DFT results

compound & space group & case & theory & result \\
\hline
B$_{3}$LuO$_{8}$Si & P2$_{1}$/c & - & DFT-HSE06 & computed least direct gap 7.66 eV \\
NbTa & Pm-3m & cell parameters taken from TaMo & DFT-r2SCAN & density of states within about 0.2 eV of the Fermi level 1.294 states/eV per atom; mean Fermi velocity 5.999 10⁵ m/s; Drude plasma energy (mean over directions) 9.837 eV; resistivity times mean free path, ρλ (mean over directions) 3.819 10⁻¹⁶ Ω m² \\